r²SCAN gives TiZr2In2S6 (#12) a field gradient Vzz (In) of -3.22 ×10²¹ V/m², a field gradient's asymmetry (In) of 0.24, a quadrupole coupling size (In) of 60.2 MHz, a highest NQR line (In) of 9.98 MHz, a field gradient Vzz (Zr) of -2.00 ×10²¹ V/m² and a field gradient's asymmetry (Zr) of 0.16.
r²SCAN predicts that CrFe2Ni5 (I4/mmm) has a volume of 11.2 Å³ per atom.
r2SCAN+rVV10 gives a chemically disordered alloy of SnTe0.259S1.741 (#164) a mixing energy of 21.0 meV/atom, an interaction parameter of 0.280 eV per shared site, a density of 4.65 g/cm³ and a volume above Vegard's law of 2.3 %.
r²SCAN predicts that IrMg2 (#140) has a field gradient Vzz (Mg) of -3.41 ×10²¹ V/m², a field gradient's asymmetry (Mg) of 0.84, a quadrupole coupling size (Mg) of 16.4 MHz and a highest NQR line (Mg) of 4.46 MHz.
HSE06 + spin-orbit coupling predicts that electrons in SrCa5Se6 (C2/m) has a Seebeck coefficient at 900 K (doping 1e+18 per cm³) of -630 μV/K, a Seebeck coefficient at 900 K (doping 1e+19 per cm³) of -432 μV/K, a Seebeck coefficient at 900 K (doping 1e+20 per cm³) of -238 μV/K and a Seebeck coefficient at 900 K (doping 1e+21 per cm³) of -78 μV/K.
r2SCAN+rVV10 predicts that CaGeSe2 (#11) has an electron density of states mass of 0.87 m_e, an effective density of conduction states at 300 K of 2e+19 per cm³, a distance to the next conduction band of 0.21 eV, a hole mass of 0.31 m_e, a hole density of states mass of 1.1 m_e and an effective density of valence states at 300 K of 3.1e+19 per cm³.
r2SCAN+rVV10 with HSE06 band edges predicts that GaP(100) contacted by NbP(001) (remark: this method failed a lab check: a barrier's change between two metals on one substrate) has an electron barrier of 1.64 eV and a hole barrier of 0.573 eV.
r²SCAN predicts that AuCu12Pt3 (#123) has an interband ε2 (0.5 eV) of 34, an interband ε2 (0.75 eV) of 40, an interband ε2 (1 eV) of 43, an interband ε2 (1.25 eV) of 28, an interband ε2 (1.5 eV) of 23 and an interband ε2 (2 eV) of 16.
HSE12s gives CoCuP (#216) a volume of 12.0 Å³ per atom.
r2SCAN+rVV10 gives Sb2Te3(0001) with an AgCu2PS4(010) overlayer a work of separation of 0.276 J/m², a shortest distance across of 3.53 Å and an interface dipole of 0.0448 eV.
r²SCAN gives AlTaO4 (C2/m) a cohesive energy with spin-orbit coupling of 6.94 eV/atom.
r²SCAN gives Ta3Cu2S6 (#36) an electrons per atom (filled shells, Cu 3d) of 9.7, a band centre from the Fermi level (filled shells, Cu 3d) of -2.69 eV, an electrons per atom (filled shells, Ta 5d) of 4.0, an electrons per atom (filled shells, S 3p) of 4.6 and a band centre from the Fermi level (filled shells, S 3p) of -4.47 eV.